Computed values

Crystal; Symmetry; System; Theory; Result
Ca2PtAu; Amm2, no. 38; -; r2SCAN; ρλ figure of merit along the worst transport axis 29.9 ×10⁻¹⁶ Ω m²
TaRh2; Pnma; neutral Ta vacancy, Ta-rich; r2SCAN; "formation energy of the unrelaxed defect 3.56 eV; net magnetic moment change Δμ 0.0 μ_B"